Simulation summary

r2SCAN+U run on C2 Fe1 Mg1 O6 in P-1, at 600 kelvin finished: phonon frequency below which 50% of the heat is carried for a grain size of 100 nm = 126 cm^-1, phonon frequency below which 90% of the heat is carried for a grain size of 100 nm = 276 cm^-1
r2SCAN+rVV10 run on Bi1 S2 Tl1 in R-3m, at 300 kelvin finished: phonon frequency below which 50% of the heat is carried for a grain size of 100 nm = 46 cm^-1, phonon frequency below which 90% of the heat is carried for a grain size of 100 nm = 168 cm^-1
r2SCAN+rVV10 run on Cd1 Sb4 Sn2 Zn1 in I-4, at 300 kelvin finished: phonon frequency below which 50% of the heat is carried for a grain size of 100 nm = 42 cm^-1, phonon frequency below which 90% of the heat is carried for a grain size of 100 nm = 96 cm^-1
r²SCAN run on O11 P2 W2 in Pnma, at 300 kelvin finished: phonon frequency below which 50% of the heat is carried for a grain size of 100 nm = 76 cm^-1, phonon frequency below which 90% of the heat is carried for a grain size of 100 nm = 340 cm^-1
r²SCAN run on Mg1 O3 Pd1 in R3c, at 300 kelvin finished: phonon frequency below which 50% of the heat is carried for a grain size of 100 nm = 135 cm^-1, phonon frequency below which 90% of the heat is carried for a grain size of 100 nm = 283 cm^-1
r²SCAN run on ZrRhBi in F-43m, at 300 K finished: phonon frequency below which 50% of the heat is carried for a grain size of 100 nm = 69 cm^-1, phonon frequency below which 90% of the heat is carried for a grain size of 100 nm = 148 cm^-1
r²SCAN run on Cu2Cr3SnS8 in R-3m, at 300 K finished: phonon frequency below which 50% of the heat is carried for a grain size of 100 nm = 66 cm^-1, phonon frequency below which 90% of the heat is carried for a grain size of 100 nm = 161 cm^-1
r2SCAN+rVV10 run on Ba3 Cu2 Rb2 S10 Sb2 in C2/m, at 300 kelvin finished: phonon frequency below which 50% of the heat is carried for a grain size of 100 nm = 31 cm^-1, phonon frequency below which 90% of the heat is carried for a grain size of 100 nm = 89 cm^-1